Simulation summary

With DFT-PBEsol, we obtain for Sc4ZrFe5 (P4/mmm) (remark: another spin order may be lower) a net magnetic moment of 2.35 μB per formula unit.

Calculations on LiSi5S (P-3m1) with r2SCAN+rVV10 yield a net magnetic moment of 0.00 μB per formula unit.

Calculations on BiUTe (P4/nmm) with r2SCAN+rVV10 yield a net magnetic moment of 2.90 μB per formula unit.

Calculations on InSb2Se (P-1) with r2SCAN+rVV10 yield a net magnetic moment of 0.00 μB per formula unit.

With DFT-r2SCAN, we obtain for LaCo5P3 (Cmcm) a net magnetic moment of 3.22 μB per formula unit.

With DFT-HSE06, we obtain for TbLiS2 (R-3m) (remark: other calculations of this phase find no net moment) a net magnetic moment of 6.0 μB per formula unit.

With DFT-r2SCAN, we obtain for FePd6Te (P4/mmm) a net magnetic moment of 4.53 μB per formula unit.

Calculations on Ba3Fe2ZnO9 (P-3m1) with DFT-r2SCAN yield a net magnetic moment of 6.27 μB per formula unit.

With r2SCAN+U, we obtain for Mn7O12 (Im-3) a net magnetic moment of 25.00 μB per formula unit.

Calculations on Ca2PtO4 (Cmmm) with DFT-HSE06 yield a net magnetic moment of 0.00 μB per formula unit.

With r2SCAN+rVV10, we obtain for Ge2WSe7 (I4/mcm) a net magnetic moment of 0.00 μB per formula unit.

With AM05, we obtain for Ca4GdO(BO3)3 (Cm) a net magnetic moment of 7.00 μB per formula unit.